Simulation summary

r²SCAN+rVV10 predicts that Gd₃SiSe₂ (Immm) has a formation energy per atom of -1.7 eV atom⁻¹.